Simulation summary

Compound, Symmetry, Functional, E_f [eV atom⁻¹]
W2LuLiO8, #13, DFT (r2SCAN), -2.7
Co2SrNaF7, #74, DFT (r2SCAN), -2.9
Ag5Cl7, I4/mmm, hybrid DFT (HSE06), -0.5
Co6TiSc, #225, DFT (r2SCAN), -0.1
PtZrH, #129, DFT (PBEsol), -0.9
GaAuBa, #198, DFT (r2SCAN), -0.7
RuTaCN, #156, MACE-MPA-0 (machine-learned potential), -0.2
Ti2MgCaO6, #146, PBE0, -3.2
ZrS2Cl2, P-1, HSE06+D3, -1.6
ZnCd2AsI3, #38, DFT (r2SCAN), -0.5
A15 AlMo3, -, PET-OMAD-S (machine-learned potential), -0.2
lithium orthoborate, #176, r²SCAN+rVV10, -2.4